Simulation summary

1. Ca2CuO4 (I4/mmm, No. 139): DFT-PBEsol frequency of the lowest Γ-point optical mode (negative values denote imaginary frequencies) 124.3 cm-1